Computed values

## tetragonal CsZnSbAs (No. 129)
DFT (PBE) results
unit cell volume (8 atoms): 258.8 Å³
volume per atom: 32.35 Å³

## tetragonal TaV₅Ni₂ (No. 115)
PET-OMat-S (machine-learned potential) results
unit cell volume: 106.7 Å³
number of atoms in the cell: 8

## In5Bi2Te (Cm)
r²SCAN+rVV10 results
unit cell volume: 464.0 Å³
number of formula units Z: 2

## monoclinic InIr₂O₆ (No. 11)
SCAN results
unit cell volume: 205.2 Å³
number of atoms in the cell: 18
volume per atom: 11.40 Å³